Q: What does DFT (r2SCAN) give for EuTiO$_3$Cl [C2/m]?
A: The magnetic moment per atom is 1.00 μB/atom.